rhombohedral Na₃Lu₄Ti₂O₈ (#166)
functional: DFT (r2SCAN)
formation energy: -2.80 eV/atom

rhombohedral Fe(OH)₃ (#161)
functional: r²SCAN+U+rVV10
magnetic moment: 0.00 μB/atom